{"formula": "Cs2EuO2", "sg": "P-3m1", "xc": "DFT-r2SCAN", "remark": "the magnetic order is undecided", "max. atomic moment [μ_B]": 6.40, "μ_0M [T]": 0.51, "absolute DOS spin polarization at E_F [%]": 86, "energy gain of the FM state over the most stable alternative spin configuration [meV per magnetic atom]": 0.0}
{"formula": "Ca3Cu2O4Cl2", "sg": "I4/mmm", "case": "300 K", "xc": "DFT-r2SCAN", "cubic force at classical thermal amplitudes (% of harmonic)": 17, "Γ_4ph as a percentage of Γ_total for heat-carrying phonons": 12, "100 × κ_C/(κ_P + κ_C)": 11}
{"formula": "ZnPtSbO6", "sg": "P-31c", "xc": "DFT-r2SCAN", "bulk modulus B [GPa]": 150}
{"formula": "MgCoZn11", "sg": "C2/m", "xc": "DFT-r2SCAN", "principal EFG component V_zz at the Mg site [×10²¹ V/m²]": -0.71, "asymmetry parameter of the electric field gradient at Mg": 0.41, "modulus of the magnesium nuclear quadrupole coupling e²Qq/h [MHz]": 3.44, "frequency of the uppermost Mg NQR line [MHz]": 1.00, "principal EFG component V_zz at the Co site [×10²¹ V/m²]": -1.40, "asymmetry parameter of the electric field gradient at Co": 0.80}
{"formula": "C22H14N4O4", "sg": "P-1", "xc": "r2SCAN+rVV10", "Bader partial charge averaged over C sites [e]": 0.07, "Bader partial charge averaged over H sites [e]": 0.20, "Bader partial charge averaged over O sites [e]": -0.54, "Bader partial charge averaged over N sites [e]": -0.51}
{"formula": "ordered PbI1.5Br0.5", "sg": "P6_3mc", "xc": "r2SCAN shifted to the HSE06 gap+SOC", "calculated onset–gap separation (E_onset − E_gap) [eV]": 0.07, "direct-transition absorption onset at α = 10 × 10⁴ cm⁻¹ [eV]": 2.81, "coefficient of direct absorption for 589 nm light [per μm]": 0.00, "maximum theoretical PV efficiency for a 0.5-micrometer-thick absorber (direct absorption only) [%]": 17.3}
{"formula": "Ti3V2Mn3", "sg": "Immm", "xc": "DFT-r2SCAN", "elastic stiffness C44 [GPa]": 89.3, "elastic stiffness C55 [GPa]": 57.7, "elastic stiffness C66 [GPa]": 48.8}
{"formula": "La3FeAl3Si2 (10-10)", "sg": "P-62m", "case": "slab thickness = 6.1 Å", "xc": "HISS", "remark": "doubtful: it includes the strain energy of another functional's geometry", "surface energy [J/m2]": 0.7}
{"formula": "cubic BaZrO3", "sg": "Pm-3m", "case": "+4.5% shear strain between [110] and [001]", "xc": "DFT (LDA)", "total energy per atom referenced to zero strain [meV atom⁻¹]": 7.921, "shearing stress [GPa]": 3.934}
{"formula": "amorphous 42.9Nb2O5·27.1TiO2·18.6HfO2·11.4ZrO2", "xc": "DFT-r2SCAN", "remark": "a learned potential made the glass", "static k value": 22.251}
{"formula": "Sc0.5Cr0.5N", "sg": "Fm-3m", "case": "chemically disordered alloy", "xc": "DFT-r2SCAN", "mean nearest-neighbor Sc–N bond distance [Å]": 2.19, "mean nearest-neighbor Cr–N bond distance [Å]": 2.13}
{"formula": "Ba2AlMoO6", "sg": "C2/m", "xc": "r2SCAN+U shifted to the HSE06 gap", "calculated onset–gap separation (E_onset − E_gap) [eV]": 0.22, "direct-transition absorption onset at α = 10 × 10⁴ cm⁻¹ [eV]": 3.32, "coefficient of direct absorption for 589 nm light [per μm]": 0.098, "maximum theoretical PV efficiency for a 0.5-micrometer-thick absorber (direct absorption only) [%]": 12.8}